Calculated properties

ordered FrBr0.75Cl0.25 [#221]; r2SCAN+rVV10; square root of the per-axis mean-square displacement (MSD) of Fr at 0 K: 0.049 Å; square root of the per-axis mean-square displacement (MSD) of Br at 0 K: 0.061 Å; square root of the per-axis mean-square displacement (MSD) of Cl at 0 K: 0.078 Å
HfTiIr2Pt4 [#139], (101) facet, sites: 2; RPA, on RPBE's structures; adsorption energy of CO in the random phase approximation: -1.90 eV
cubic spinel zinc gallate; revPBE+D3 (remark: the highest polar mode's); TO(Γ) frequency: 540 cm-1
Mg3WO6 [R-3], F on O's site, site 18f at 0.02 0.2 0.4; r2SCAN with HSE06 band edges (remark: further charges may be stable); emission FWHM at room temperature for hole capture in charge state 0: 0.74 eV
Ba2CuWO6 [#12]; r²SCAN; elastic tensor component C46: -5.4 GPa
Ta3Mo [#51]; r²SCAN; N(EF): 0.86 per eV per atom
C26H32N2O13 [C2]; r2SCAN+rVV10; C 2p PDOS per atom integrated over occupied states: 2.6; C 2p-band center vs. VBM (occupied states): -5.47 eV; H 1s PDOS per atom integrated over occupied states: 0.6; H 1s-band center vs. VBM (occupied states): -5.99 eV; O 2p PDOS per atom integrated over occupied states: 4.5; O 2p-band center vs. VBM (occupied states): -4.38 eV
Pb(HF)2(AsF6)2 [#2]; r2SCAN+rVV10; dNN(H–F): 0.95 Å; dNN(As–F): 1.70 Å; dNN(Pb–F): 2.49 Å
LaGdO2Te [#107]; r2SCAN shifted to the HSE06 gap; theoretical onset energy in excess of the band gap Eg: 0.23 eV; absorption threshold for vertical transitions at α = 10 μm⁻¹: 3.00 eV; absorption coefficient at 589 nm from direct transitions: 0.00 per μm; photovoltaic efficiency limit of a 0.5 μm film from direct optical transitions: 9.2 %
Ag2PbGeS4 [Ama2]; HSE06; theoretical band gap: 2.31 eV; vs experiment: band gap = 1.68 eV (orthorhombic)
AgNiPdO4 [#74]; r2SCAN+U; shear modulus: 24.3 GPa; Young's modulus E: 69.3 GPa; Poisson's ratio: 0.42; ρ: 6.86 g cm⁻³; bulk modulus under hydrostatic loading: 145 GPa
Ba3SnTe4 [#25]; GGA-PBEsol; ΔEf: -1.37 eV per atom
La4RuAg2 [#12]; r²SCAN; ħω_p: 2.65 eV; vF,rms: 3.11 ×10⁵ m/s; resistivity–mean free path product (ρλ): 23.4 ×10⁻¹⁶ Ω m²; ωp,min: 2.47 eV; highest plasma frequency ωp in any direction: 2.79 eV; ρλ product along the best axis: 21.6 ×10⁻¹⁶ Ω m²
HfAuGa [#216], (001) in-plane biaxial strain of +1%; PET-OMat-S (machine-learned potential); E_strain: 1.905 meV atom⁻¹; average in-plane normal stress (+ tensile, − compressive): 1.512 GPa
Ti2InSb3 [#115], recoil-free γ-ray resonance absorption by antimony-121; r²SCAN; mean IS (vs. InSb): 0.14 mm/s
monoclinic gallium(III) oxide, C-C pair (C_O–C_O); r²SCAN; metastable trap level Et − Ev (2+/3+): 0.14 eV; metastable trap level Et − Ev (0/+): 2.08 eV; metastable acceptor ionization energy (-/0): 2.05 eV
Zn3InAlO6 [#160]; r²SCAN; square root of the per-axis mean-square displacement (MSD) of Zn at 0 K: 0.041 Å; square root of the per-axis mean-square displacement (MSD) of In at 0 K: 0.033 Å; square root of the per-axis mean-square displacement (MSD) of Al at 0 K: 0.043 Å; square root of the per-axis mean-square displacement (MSD) of O at 0 K: 0.052 Å
KPb2IrO6 [Pnnm]; r²SCAN; average atomic basin volume of potassium from Bader analysis: 18.5 Å^3; average atomic basin volume of lead from Bader analysis: 19.9 Å^3; average atomic basin volume of iridium from Bader analysis: 11.0 Å^3; average atomic basin volume of oxygen from Bader analysis: 13.4 Å^3
open-framework silicon (Si24); r²SCAN; BTE-calculated LTC along the a axis at room temperature using r2SCAN: 93.03 W/mK; b-axis κl at room temperature obtained by solving the BTE with the r²SCAN functional: 66.43 W/mK; κL along c at room temperature (r2SCAN-BTE): 35.55 W/mK; cutoff MFP giving half of the total lattice thermal conductivity at room temperature by the BTE with the r2SCAN meta-GGA: 307.9 nm; directionally averaged lattice thermal conductivity κl at room temperature for a monoisotopic composition (Peierls–Boltzmann equation, r2SCAN): 67.75 W/mK; four-phonon scattering rate of heat-carrying phonons normalized to their total rate at room temperature (Boltzmann equation, r2SCAN functional): 6.3 %; vs experiment: Si (diamond cubic, Fd-3m): thermal conductivity = 150 W/(m K) (300 K); Si (diamond, Fd-3m): thermal conductivity = 1.5 W/(cm K)
YAlTeO6 [P-31c], N on O's site; HSE06; trap level Et − Ev (2+/3+): 0.84 eV; trap depth Ec − Et (2+/3+): 4.79 eV; acceptor ionization energy (-/0): 3.00 eV; trap depth Ec − Et (-/0): 2.64 eV
SnGe3C6 [I-4m2]; GFN1-xTB (tight binding); lowest optical phonon frequency at Γ (imaginary shown as negative): 96.62 cm-1
MnRuGe [#12]; r2SCAN+DMFT at 600 K with a fixed double counting, paramagnetic, with an assumed rate for phonons; paramagnetic ρ_DMFT(600 K): 144 μΩ cm; DMFT thermopower in the paramagnetic state at 600 K: 4 μV/K
MgHfCu4 [F-43m]; r²SCAN; K0: 133 GPa
SrZnGa2Si [#44]; r²SCAN; N(EF): 0.20 per eV per atom